DFT results

| Compound | Functional | Remark | Result |
|---|---|---|---|
| Ir on top of AlN(000$\bar{1}$) | r2SCAN with HSE06 band edges | this method failed its lab check | electron injection barrier 3.19 eV; hole injection barrier 2.42 eV |
| Mg(0001) on top of Nb$_{2}$O$_{5}$(111) | r2SCAN+rVV10 with HSE06 band edges | - | electron injection barrier 0.23 eV |
| Pd$_{5}$In$_{3}$ on top of InGaP$_{2}$(110) | r2SCAN with HSE06 band edges | this method failed its lab check | electron injection barrier 1.08 eV; hole injection barrier 0.65 eV |
| tetragonal WSi$_{2}$(001) on cubic ZnAl$_{2}$O$_{4}$(110) | r2SCAN+rVV10 with HSE06 band edges | this method failed a lab check: a barrier's change between two metals on one substrate | electron injection barrier 2.10 eV; hole injection barrier 3.94 eV |
| Fm-3m Ag(100) on Pnma SrZnO2(100), fit 4 | r2SCAN+rVV10 with HSE06 band edges | this method failed a lab check: a barrier's change between two metals on one substrate | electron injection barrier 2.66 eV; hole injection barrier 1.20 eV |
| P-3m1 Ti2O(0001) on P63mc AlN(10-10) | r2SCAN+rVV10 with HSE06 band edges | this method failed a lab check: a barrier's change between two metals on one substrate | electron injection barrier 2.33 eV; hole injection barrier 3.31 eV |
| NbPtSi on top of Si(110) | r2SCAN with HSE06 band edges | this method failed its lab check | electron injection barrier 0.74 eV; hole injection barrier 0.38 eV |
| Co(0001) on top of AlF$_{3}$(11$\bar{2}$0) | r2SCAN+rVV10 with HSE06 band edges | - | electron injection barrier 2.00 eV |
| a-Si$_{0.9}$Ti$_{0.1}$O$_{1.22}$N$_{0.52}$ on a 4H-SiC substrate | r2SCAN with hybrid band edges | a learned potential made the glass; this method failed a lab check: barrier for electrons | CBO (insulator relative to the semiconductor) 1.868 eV |
| monoclinic NbSb$_{2}$(20$\bar{1}$) on bixbyite Gd$_{2}$O$_{3}$(110) | r2SCAN+rVV10 with HSE06 band edges | this method failed a lab check: a barrier's change between two metals on one substrate; 4f levels left out | electron injection barrier 2.31 eV; hole injection barrier 3.08 eV |
| body-centered cubic Nb(110) on orthorhombic LaLuO$_{3}$(100) | r2SCAN+rVV10 with HSE06 band edges | this method failed a lab check: a barrier's change between two metals on one substrate | electron injection barrier 2.00 eV; hole injection barrier 4.56 eV |
| TiN(001) on top of Ti-terminated CaTiO$_{3}$(010) | r2SCAN+rVV10 with HSE06 band edges | - | electron injection barrier 0.17 eV |
| PtGe$_{2}$ on top of GaSb(100) | r2SCAN with HSE06 band edges | this method failed a lab check: a barrier's change between two contacts on one III–V crystal; this method failed a lab check: a barrier's change between two nitrides or other such compounds on Si or Ge | electron injection barrier 0.40 eV; hole injection barrier 0.14 eV |
| a-Si$_{0.6}$La$_{0.4}$O$_{1.8}$ on a 1L WSe$_{2}$ substrate | r2SCAN with hybrid band edges | a learned potential made the glass; this method failed its lab check | CBO (insulator relative to the semiconductor) 2.546 eV; VBO (semiconductor relative to the insulator) 3.045 eV |
| FeSi-type PdGa(110) on tetragonal Ga$_{2}$AsP(100) [zincblende (110)] | r2SCAN+rVV10 with HSE06 band edges | this method failed a lab check: a barrier's change between two metals on one substrate | electron injection barrier 1.43 eV; hole injection barrier 0.330 eV |
| TiSi on top of 4H-SiC(0001) | r2SCAN with HSE06 band edges | this method failed its lab check | electron injection barrier 1.18 eV; hole injection barrier 1.96 eV |
| monoclinic TaSb$_{2}$(20$\bar{1}$) on rhombohedral Ga$_{2}$O$_{3}$(01$\bar{1}$2) | r2SCAN+rVV10 with HSE06 band edges | this method failed a lab check: a barrier's change between two metals on one substrate | electron injection barrier 1.15 eV; hole injection barrier 3.48 eV |
| a-Ti$_{0.8}$Tb$_{0.2}$O$_{1.16}$N$_{0.5}$ on a GaN substrate | r2SCAN with hybrid band edges | a learned potential made the glass; this method failed a lab check: barrier for electrons; 4f levels left out | CBO (insulator relative to the semiconductor) 0.214 eV |
| cubic HoTl(110) on cubic La$_{2}$Hf$_{2}$O$_{7}$(110) | r2SCAN+rVV10 with HSE06 band edges | this method failed a lab check: a barrier's change between two metals on one substrate; 4f levels left out | electron injection barrier 1.64 eV; hole injection barrier 4.27 eV |
| tetragonal Nb$_{5}$Se$_{4}$(110) on orthorhombic Ag$_{2}$SiO$_{3}$(001) | r2SCAN+rVV10 with HSE06 band edges | this method failed a lab check: a barrier's change between two metals on one substrate | electron injection barrier 0.40 eV; hole injection barrier 1.62 eV |
| Cr$_{3}$Ge on top of InGaAs$_{2}$(001) | r2SCAN with HSE06 band edges | this method failed its lab check | electron injection barrier -0.04 eV; hole injection barrier 0.56 eV |
| α-Co$_{2}$Si(100) on cubic C(100) | r2SCAN+rVV10 with HSE06 band edges | this method failed a lab check: a barrier's change between two metals on one substrate | electron injection barrier 4.40 eV; hole injection barrier 0.904 eV |
| VB$_{2}$ on top of AlN(10$\bar{1}$0) | r2SCAN with HSE06 band edges | this method failed its lab check | electron injection barrier 2.58 eV; hole injection barrier 3.03 eV |
| RuGa on top of AlAs(001) | r2SCAN with HSE06 band edges | this method failed its lab check | electron injection barrier 1.02 eV; hole injection barrier 0.97 eV |
| a-Zr$_{0.6}$Y$_{0.4}$O$_{1.8}$ on a 4H-SiC substrate | r2SCAN with hybrid band edges | a learned potential made the glass; this method failed a lab check: barrier for electrons | CBO (insulator relative to the semiconductor) 0.368 eV |
| trigonal Ti$_{3}$O(0001) on cubic GaSb(111)A | r2SCAN+rVV10 with HSE06 band edges | this method failed a lab check: a barrier's change between two metals on one substrate | electron injection barrier 0.370 eV; hole injection barrier 0.244 eV |
| Er$_{5}$Si$_{3}$ on top of c-BN(110) | r2SCAN with HSE06 band edges | this method failed its lab check; 4f levels left out | electron injection barrier 2.71 eV; hole injection barrier 3.07 eV |
| MgEr on top of O-terminated diamond(100) | r2SCAN with HSE06 band edges | this method failed its lab check; 4f levels left out | electron injection barrier 3.89 eV; hole injection barrier 1.41 eV |
| I41/amd YSi2(001) on F-43m AlSb(100) | r2SCAN+rVV10 with HSE06 band edges | this method failed a lab check: a barrier's change between two metals on one substrate | electron injection barrier 1.09 eV; hole injection barrier 0.46 eV |
| cubic V$_{3}$Sb(100) on monoclinic SrSiO$_{3}$(100) | r2SCAN+rVV10 with HSE06 band edges | this method failed a lab check: a barrier's change between two metals on one substrate | electron injection barrier 1.98 eV; hole injection barrier 4.48 eV |
| cubic YSb(100) on chalcopyrite CuInTe$_{2}$(001) | r2SCAN+rVV10 with HSE06 band edges | this method failed a lab check: a barrier's change between two metals on one substrate | electron injection barrier 0.594 eV; hole injection barrier 0.237 eV |
| Ni$_{3}$B on top of O-terminated diamond(100) | r2SCAN with HSE06 band edges | this method failed its lab check | electron injection barrier 3.04 eV; hole injection barrier 2.26 eV |